Calculated properties

crystal; symmetry; case; functional; remark; result
AuPd2Sc2; P4/mbm; -; DFT (r2SCAN); -; "states at the Fermi level per eV per atom of its element (Sc 3d) 1.08; states at the Fermi level per eV per atom of its element (Pd 4d) 0.13; states at the Fermi level per eV per atom of its element (Au 5d) 0.064"
V2WTe6; C2/m; -; r2SCAN+rVV10; -; states at the Fermi level 0.16 per eV per atom
AgMnS2(001); C2/m; outermost layer half a layer of Ag, subsurface S; DFT (r2SCAN); -; tensile surface stress averaged over directions 1.6 N/m
As4Hf2NiPd3Zr; Pm; -; DFT (r2SCAN); -; states at the Fermi level 0.10 per eV per atom
AlCoO3; R-3; at a temperature of 300 K; r2SCAN+U; -; "lattice thermal conductivity 43 W/(m K); isotopically pure lattice thermal conductivity 44 W/(m K); lattice thermal conductivity in 100 nm grains 22 W/(m K); lattice thermal diffusivity 14 mm²/s; isochoric heat capacity 3.13 MJ/(m³ K); heat capacity weighted anharmonic linewidth percent of frequency 0.47"
InAlN2; I-42d; Al vacancy, in equilibrium with the phases into which the crystal would decompose; r2SCAN with HSE06 band edges; -; "formation energy with Fermi level at valence band top (charge +3) 2.66 eV; formation energy with Fermi level at valence band top (charge +2) 3.62 eV; formation energy with Fermi level at valence band top (charge +1) 4.83 eV; formation energy with Fermi level at valence band top (charge -1) 8.52 eV; formation energy with Fermi level at valence band top (charge -2) 10.81 eV; formation energy with Fermi level at valence band top (charge -3) 13.54 eV"
As2O7Ti; C2/c; Ti(i); r2SCAN with HSE06 band edges; further charges may be stable; "transition level above valence band (+4/+3) 2.37 eV; transition level below conduction band (+4/+3) 2.22 eV; transition level above valence band (+3/+2) 3.40 eV; transition level below conduction band (+3/+2) 1.18 eV"
Cl2F4ReTl2; C2/m; -; r2SCAN+rVV10; -; mean spins with what they induce (Re) 3 μB
MnNiPtV; Pmmm; -; r2SCAN + SOC; -; orbital moments (spins along a, Pt) 0.045 μB
Ge2SiZr6; P-62m; -; DFT (r2SCAN); -; volume 20.2 Å³/atom
AuCl4K; P21/c; +2.4% uniaxial deformation along [010]; DFT (PBEsol); -; "energy relative to the unstrained cell 0.341 meV/atom; uniaxial stress, positive in tension 0.219 GPa"
BIN2Sr2; P21/m; -; DFT (r2SCAN); -; "rms displacement along one axis at 0 K (Sr) 0.045 Å; rms displacement along one axis at 0 K (B) 0.062 Å; rms displacement along one axis at 0 K (N) 0.065 Å; rms displacement along one axis at 0 K (I) 0.047 Å"
Ag2Au4Ca3; C2/m; -; DFT (r2SCAN); -; states at Fermi level with spin-orbit coupling 0.32 per eV per atom
Sr3Mg7Sn4; C2/m; -; DFT (r2SCAN); -; states at Fermi level with spin-orbit coupling 0.30 per eV per atom
AlCu3; P4/mmm; -; DFT (r2SCAN); -; "field gradient Vzz (Al) -0.05 ×10²¹ V/m²; field gradient's asymmetry (Al) 0.00; quadrupole coupling size (Al) 0.188 MHz; highest NQR line (Al) 0.056 MHz"
Ir2Sr; P63/mmc; -; DFT (r2SCAN); -; "elastic constant (C11) 260 GPa; elastic constant (C12) 132 GPa; elastic constant (C13) 103 GPa; elastic constant (C33) 263 GPa; elastic constant (C44) 57.5 GPa"
clinoenstatite-type GeMgO3; -; V(Ge); r2SCAN with HSE06 band edges; further charges may be stable; emission width at 300 K (hole capture at charge -1) 0.75 eV
BaLu2Te4; Pnma; -; r2SCAN+rVV10; -; "nearest neighbours (Lu–Te) 2.98 Å; nearest neighbours (Ba–Te) 3.50 Å"
BeSc2Si3; Fmmm; -; DFT (r2SCAN); -; formation energy -0.59 eV/atom
Bi14MoO24; I4/m; -; DFT (r2SCAN); -; formation energy -1.28 eV/atom
crystalline Cu3Pt on a-HfO2, with 2 O/nm² at the interface; -; -; r2SCAN with HSE06 band edges; "a learned potential made the glass; doubtful"; hole barrier 2.659 eV
Br7SSc3; P3m1; -; hybrid DFT (HSE06); -; "theoretical least direct gap 3.65 eV; theoretical band gap with spin-orbit coupling 3.50 eV; theoretical least direct gap with spin-orbit coupling 3.50 eV"
CuGa3Sc2; Pmm2; -; DFT (r2SCAN); -; resistivity times mean free path along worst axis 17.5 ×10⁻¹⁶ Ω m²
Co10HfSc; Pmmm; -; DFT (r2SCAN); -; "magnetisation 1.16 T; spin polarisation at Fermi level -54 %"